- YAlBr₆ (P1̄): r2SCAN total spin moment 0.00 μB/formula unit
- Cu₂CrSiSe₄ (I4̄2m): HSE06 (remark: another spin order may be lower) total spin moment 4.0 μB/formula unit
- ScRhSi₂ (Pnma): r2SCAN total spin moment 0.00 μB/formula unit
- vanadium antimonate (VSbO₄) (I4₁md): r2SCAN total spin moment 2.00 μB/formula unit
- Sr₅Ag₂O₈ (I4/mmm): r2SCAN total spin moment 0.00 μB/formula unit
- Cu₄MnTe₄ (I4̄2m): r2SCAN total spin moment 3.68 μB/formula unit
- GaAlAs₂ (P4̄m2): r2SCAN total spin moment 0.00 μB/formula unit
- tetrataenite (NiFe): r2SCAN (remark: not the ground state) total spin moment 0.15 μB/formula unit
- BiCd(OH)Te₂·5H₂O (Cm): optB86b-vdW total spin moment 0.00 μB/formula unit
- CrB2 (P63/mmc): r2SCAN total spin moment 0.00 μB/formula unit
- Ba2CaGa (Cmcm): PBE total spin moment 0.00 μB/formula unit
- Co₂PdNi (P6̄m2): RPBE (remark: another spin order may be lower) total spin moment 4.66 μB/formula unit